{"compound": "TiAl₃₁Bi₁₆Sb₁₆", "space_group": "C2", "method": "r2SCAN+rVV10", "unit cell volume (128 atoms) [Å³]": 3910, "volume per atom [Å³]": 30.55}
{"compound": "Pd₄CuAgSn₂", "space_group": "P4/nmm", "method": "DFT (r2SCAN)", "unit cell volume [Å³]": 257.7, "number of atoms in the cell": 16}
{"compound": "ordered SrS₀.₅Se₀.₅", "space_group": "R3m", "method": "PBEsol+D3(BJ)", "unit cell volume (hexagonal axes) [Å³]": 329.0, "number of atoms in the cell": 12}
{"compound": "Zr₄AuCu", "space_group": "I422", "method": "DFT-PBEsol", "unit cell volume [Å³]": 234.1, "number of atoms in the cell": 12}
{"compound": "Hf2NbC3", "space_group": "P-3m1", "method": "DFT (r2SCAN)", "unit cell volume [Å³]": 72.21, "number of atoms in the cell": 6, "volume per atom [Å³]": 12.04}
{"compound": "In3HfRh8", "space_group": "P3m1", "method": "BEEF-vdW", "unit cell volume [Å³]": 203.2, "number of formula units Z": 1}
{"compound": "Ca2AlNbO6", "space_group": "P4/mmm", "method": "DFT-PBE", "unit cell volume [Å³]": 118.1, "number of formula units Z": 1}
{"compound": "Hf₅Al₂N₃", "space_group": "R-3m", "method": "hybrid DFT (HSE06)", "unit cell volume (hexagonal axes, 30 atoms) [Å³]": 444.4}
{"compound": "CrTiF₈", "space_group": "P4₁2₁2", "method": "r2SCAN+U+rVV10", "unit cell volume (40 atoms) [Å³]": 487.6, "volume per atom [Å³]": 12.19}
{"compound": "BaPt₂Si₂", "space_group": "Fddd", "method": "DFT (r2SCAN)", "unit cell volume [Å³]": 876.4, "number of formula units Z": 8}
{"compound": "CrHfCN", "space_group": "R3m", "method": "DFT-PBEsol", "remark": "not the ground state", "unit cell volume (hexagonal axes) [Å³]": 122.7, "number of atoms in the cell": 12, "volume per atom [Å³]": 10.22}
{"compound": "K₃TaSe₃S", "space_group": "Cm", "method": "DFT (r2SCAN)", "unit cell volume (Z = 2) [Å³]": 523.4}
{"compound": "NbCoRuBe", "space_group": "F-43m", "method": "DFT (r2SCAN)", "unit cell volume (16 atoms) [Å³]": 202.1, "volume per atom [Å³]": 12.63}
{"compound": "AsNbO₄", "space_group": "I4₁/a", "method": "r2SCAN+rVV10", "unit cell volume [Å³]": 265.9, "number of formula units Z": 4}
{"compound": "Au2InGaTe4", "space_group": "I-42m", "method": "DFT (r2SCAN)", "unit cell volume [Å³]": 506.8, "number of formula units Z": 2, "volume per atom [Å³]": 31.67}
{"compound": "Y₂SiS", "space_group": "Cmcm", "method": "DFT (r2SCAN)", "unit cell volume [Å³]": 344.5, "number of formula units Z": 4}